First-principles data

With r2SCAN+U fit to orders, we obtain for La2NiMnO6 (P21/c) (transition: Curie) a mean-field Curie temperature by the fit to orders of 383 K, a Curie-Weiss temperature by the fit to orders of 350 K and a magnon bandwidth by the fit to orders of 169 meV. When LaMn0.5Ni0.5O3 (alloy, orthorhombic, Pnma) is measured, the Curie-Weiss temperature is 300 K.
Calculations on VO2(M1) (P21/c) with r2SCAN+U fit to orders, mean field yield a mean-field Curie temperature by the fit to orders of 295 K.
With r2SCAN+U fit to orders, we obtain for Fe₃V₃O₁₀ (P1̄) (transition: Curie) a mean-field Curie temperature by the fit to orders of 360 K and a Curie-Weiss temperature by the fit to orders of -206 K.
With r2SCAN+U fit to orders, mean field, we obtain for V(PO₄)F (C2/c) a mean-field Curie temperature by the fit to orders of 13 K.